| Formula | Symmetry | Method | Result | experimental value |
|---|---|---|---|---|
| tetragonal RhHf2N2 | I4/mmm | r²SCAN | resistivity at 300 K (a) 12 μΩ cm; resistivity at 300 K (c) 79 μΩ cm | - |
| tetragonal Ta2CrB2 | P4/mbm | r²SCAN | resistivity at 300 K (a) 38 μΩ cm; resistivity at 300 K (c) 30 μΩ cm | - |
| tetragonal Ir2GaAl | P4/mmm | PBEsol+SOC | resistivity at 300 K (a) 10 μΩ cm; resistivity at 300 K (c) 12 μΩ cm | - |
| shandite-type Rh3Tl2S2 | - | PBEsol+SOC | resistivity at 300 K (a) 110 μΩ cm; resistivity at 300 K (c) 83 μΩ cm | - |
| Sc10Ge3Si3 | P-62m | r²SCAN | resistivity at 300 K (a) 84 μΩ cm; resistivity at 300 K (c) 120 μΩ cm | - |
| Zr2InC MAX phase | - | r²SCAN | resistivity at 300 K (a) 11 μΩ cm; resistivity at 300 K (c) 63 μΩ cm | - |
| orthorhombic LaMg5Ag2 | Immm | r²SCAN | resistivity at 300 K (a) 14 μΩ cm; resistivity at 300 K (b) 24 μΩ cm; resistivity at 300 K (c) 16 μΩ cm | - |
| tetragonal YRh4Ge6 | I-42m | r²SCAN | resistivity at 300 K (a) 46 μΩ cm; resistivity at 300 K (c) 370 μΩ cm | - |
| tetragonal HfCuGe | I4/mmm | r²SCAN | resistivity at 300 K (a) 11 μΩ cm; resistivity at 300 K (c) 14 μΩ cm | - |
| NiAs-type IrSb | - | r²SCAN | resistivity at 300 K (a) 20 μΩ cm; resistivity at 300 K (c) 29 μΩ cm | - |
| tetragonal Hf2Ga | I4/mcm | PBEsol+SOC | resistivity at 300 K (a) 52 μΩ cm; resistivity at 300 K (c) 23 μΩ cm | - |
| epsilon-Ag3Sn | - | r²SCAN | resistivity at 300 K (a) 8.1 μΩ cm; resistivity at 300 K (b) 10 μΩ cm; resistivity at 300 K (c) 11 μΩ cm | resistivity = 12.5 μΩ cm (Cu3Ti type (oP8)) |